Simulation summary

When monoclinic InGa<sub>2</sub>AlSbP<sub>3</sub> (space group #6) is calculated with r2SCAN0 (remark: doubtful: it includes the strain energy of another functional's geometry), the energy of mixing from Ga3AlSbP3 and In3AlSbP3 in the Pm structure is -7.531 meV/atom.
When hexagonal LuNbB<sub>4</sub> (space group #191) is calculated with r2SCAN meta-GGA, the resistivity times mean free path along worst axis is 31.6 ×10⁻¹⁶ Ω m².